Calculated properties

Within r²SCAN+rVV10, Cu2GeSe2S in Imm2 is found to have a shear modulus of 30 GPa and a Young's modulus of 79 GPa. Ir2Rh(001) surface in I41/amd, No. 141 (thickness t = 11.4 Å) was studied in PET-MAD-S 1.6 (machine-learned potential), where its surface energy equals 2.77 J/m2.